DFT results

Q: What does DFT (PBE) give for Ge3Sn5 [Cm]?
A: The unit cell volume is 514.1 Å³ and the number of atoms in the cell is 16.

Q: What does DFT (PBEsol) give for Rh3P2 [P-4m2]?
A: The cell volume V is 68.17 Å³ and the number of atoms in the cell is 5.

Task: estimate the vdW-DF-C09 result for In3AlP2As2 [#8].
Answer: cell volume V 415.3 Å³, number of formula units Z 2 and volume per atom 25.96 Å³

Q: What does HSE06+D3 give for MnCr2O8 [#147]?
A: The cell volume is 143.4 Å³ and the number of formula units Z is 1.